Q: What does PET-OMAD-S (machine-learned potential) give for NbAl5 (P6322)?
A: The cell volume is 191.0 Å³ and the number of formula units Z is 2.

Task: estimate the optB86b-vdW result for Cu1 In1 Mg1 Sn1 (P3m1).
Answer: cell volume V 88.86 Å³ and number of atoms in the cell 4

Task: estimate the r²SCAN result for Pb1 Pd1 Pt1 Zn1 (Cmcm).
Answer: unit-cell volume 282.4 Å³ and number of formula units Z 4

Q: What does MACE-MPA-0 (machine-learned potential) give for Al2AsN (Cm) (remark: doubtful: it relaxed to a cell whose proportions differ from the given one's by over 8%)?
A: The volume of the conventional unit cell (Z = 4) is 254.0 Å³ and the volume per atom is 15.88 Å³.

Task: estimate the r2SCAN+rVV10 result for Ga1 Sb1 Y2 (Cmcm).
Answer: volume of the unit cell 429.8 Å³, number of atoms in the cell 16 and volume per atom 26.86 Å³

Q: What does r²SCAN give for Al2 Hf1 O6 Pb1 (R32)?
A: The unit cell volume (hexagonal axes) is 311.9 Å³, the number of atoms in the cell is 30 and the volume per atom is 10.40 Å³.

Q: What does DFT-LDA give for wolframite-type nickel tungstate (remark: not the ground state)?
A: The unit cell volume (12 atoms) is 120.1 Å³.

Q: What does PET-MAD-S 1.6 (machine-learned potential) give for Bi1 Na2 Rb1 (Pmmn) (remark: doubtful: it relaxed to a cell whose proportions differ from the given one's by over 8%)?
A: The cell volume V (8 atoms) is 300.4 Å³.

Task: estimate the PET-OMAD-S (machine-learned potential) result for Ir2 Y1 Zn3 (P6/mmm).
Answer: volume of the conventional unit cell 98.01 Å³ and number of formula units Z 1

Task: estimate the GGA-PBEsol result for Cd1 S1 Se2 Zn2 (I-4m2).
Answer: unit cell volume 276.7 Å³ and number of atoms in the cell 12

Task: estimate the HSE result for MgCd3S3Se (Pmmm).
Answer: unit cell volume 163.0 Å³ and number of atoms in the cell 8

Q: What does r2SCAN+rVV10 give for KCd₃Cl₇·4H₂O (P2₁/m)?
A: The unit cell volume is 729.1 Å³ and the number of formula units Z is 2.

Q: What does DFT-LDA give for TiSi2N4 (I-42d)?
A: The volume of the conventional unit cell (Z = 4) is 287.2 Å³.

Task: estimate the PET-MAD-S 1.6 (machine-learned potential) result for AlB2-type ZrB2 (P6/mmm).
Answer: cell volume 30.81 Å³, number of formula units Z 1 and volume per atom 10.27 Å³

Q: What does GGA-PBEsol give for Co1 Ni3 (I4/mmm)?
A: The unit-cell volume is 82.97 Å³, the number of formula units Z is 2 and the volume per atom is 10.37 Å³.

Task: estimate the r2SCAN+U result for Na2AgCeBr6 (C2).
Answer: unit cell volume 626.2 Å³, number of atoms in the cell 20 and volume per atom 31.31 Å³

Q: What does r2SCAN+rVV10 give for Ag1 Au1 Cl6 Cs2 (P4/mbm)?
A: The unit cell volume (Z = 2) is 655.0 Å³.

Q: What does r²SCAN give for Au3 Mg1 (Pm-3m)?
A: The unit cell volume is 69.20 Å³, the number of formula units Z is 1 and the volume per atom is 17.30 Å³.

Task: estimate the HSE06+D3(BJ) result for copper metasilicate (Pmma) (remark: not the ground state).
Answer: unit cell volume 112.1 Å³ and number of atoms in the cell 10

Task: estimate the r2SCAN+D3(BJ) result for realgar (arsenic monosulfide).
Answer: unit cell volume 797.4 Å³ and number of atoms in the cell 32

Task: estimate the r2SCAN+D3(BJ) result for zirconium disulfide (P6₃mc).
Answer: cell volume (6 atoms) 137.8 Å³

Task: estimate the r2SCAN+D3(BJ) result for Bi2 P1 Te3 (Cm).
Answer: conventional cell volume (Z = 8) 1534 Å³

Task: estimate the r²SCAN result for matlockite-type BaFCl.
Answer: unit-cell volume (Z = 2) 139.9 Å³

Q: What does MACE-MPA-0 (machine-learned potential) give for Ir1 Si1 Y2 (Amm2)?
A: The unit cell volume (8 atoms) is 177.3 Å³.